First-principles data

When ordered Sn<sub>0.5</sub>Si<sub>0.5</sub>F<sub>3</sub> [Fm-3m, no. 225] is calculated with r²SCAN, the second-order elastic constant C<sub>11</sub> is 133 GPa, the second-order elastic constant C<sub>12</sub> is 25.0 GPa and the second-order elastic constant C<sub>44</sub> is 4.1 GPa. We ran r2SCAN with HSE06 band edges on a Ge-on-Ga substitution in iron trigallide [P4<sub>2</sub>/mnm, no. 136] (site 8j at 0.34 0.34 0.26) and found that its number of unpaired electrons in the +1 charge state is 0.00 and its number of unpaired electrons in the 0 charge state is 1. We ran r2SCAN+rVV10 on Bi<sub>2</sub>CeLi<sub>2</sub>Na [P-3m1, no. 164] and found that its energy above the hull (EAH) is 0.0 meV per atom, its atomization energy per atom is 3.11 eV atom⁻¹, its crystallographic density D<sub>x</sub> is 6.52 g cm⁻³ and its formation energy per atom including spin-orbit coupling is -0.790 eV atom⁻¹. When GaPtCu<sub>2</sub> [P2<sub>1</sub>/m, no. 11] is calculated with r²SCAN, the density of states at the Fermi level with spin-orbit coupling is 0.25 per eV per atom. We ran r2SCAN+U on K3CrO4 [Fmm2] and found that its upper limit of the phonon spectrum is 860 cm^-1, its ω<sub>LO</sub>,max at Γ is 860 cm^-1, its arithmetic mean of the phonon frequencies is 289 cm^-1, its Debye temperature θ<sub>D</sub> from the average phonon frequency is 555 K, its maximum phonon gap width Δω<sub>max</sub> is 296 cm^-1 and its zero-point energy is 53.8 meV per atom. We ran r²SCAN on Rh<sub>2</sub>Ba<sub>3</sub>O<sub>9</sub> [R-3c, no. 167] and found that its mean onsite force constant of the barium atoms is 79 N/m, its mean onsite force constant of the rhodium atoms is 659 N/m and its mean onsite force constant of the oxygen atoms is 174 N/m. We ran r²SCAN on ScCo3B2 [P6/mmm] and found that its net magnetic moment μ is 0.0 μ_B/atom. We ran r2SCAN+rVV10 on C<sub>11</sub>H<sub>12</sub>N<sub>2</sub>O<sub>3</sub>S [P-1, no. 2] and found that its average C Bader charge is 0.41 e, its average H Bader charge is 0.13 e, its average O Bader charge is -1.19 e, its average N Bader charge is -1.32 e and its average S Bader charge is 0.14 e. When In<sub>4</sub>BiLiS<sub>8</sub> [R3m, no. 160] is calculated with r²SCAN, the calculated smallest valence-to-conduction band separation at the same k-point is 1.16 eV and the calculated electronic band gap E<sub>g</sub> with SOC included is 0.34 eV. When Fe<sub>2</sub>MgCu<sub>3</sub>O<sub>8</sub> [R-3m, no. 166] is calculated with r2SCAN+U, the site-resolved magnetic moment (Cu) is -0.85 μB and the site-resolved magnetic moment (Fe) is 3.71 μB. We ran TM on NbW2Mo8 [C2/m] (-1.6% biaxial strain in the (010) plane) and found that its near-Fermi-level density of states (DOS, window half-width ≈ 0.4 eV) is 0.535 states/eV per atom. We ran r²SCAN on VZrTbO<sub>6</sub> [P-1, no. 2] and found that its atomic volume is 12 Å^3/atom. When FeScB<sub>4</sub> [Pbam, no. 55] is calculated with r²SCAN, the color coordinate L* is 72, the a* (CIELAB colour) is 2, the color parameter b* is 0.00 and the C* is 2. We ran GGA-PBEsol on Cu<sub>3</sub>Rh<sub>2</sub> [R-3m, no. 166] and found that its atomic volume is 12 Å^3/atom. We ran r2SCAN with hybrid band edges on 4H-SiC with an amorphous La<sub>0.6</sub>Mg<sub>0.4</sub>O<sub>1.3</sub> overlayer (remark: a learned potential made the glass; this method failed a lab check: barrier for electrons) and found that its E<sub>c</sub>(La<sub>0.6</sub>Mg<sub>0.4</sub>O<sub>1.3</sub>) - E<sub>c</sub>(4H-SiC) is 0.122 eV. We ran r²SCAN on the (211) surface plane of InCu<sub>2</sub>O<sub>4</sub> [I4<sub>1</sub>/a, no. 88] (terminated by Cu over O, from the bulk band edges) and found that its surface EA is 5.4 eV.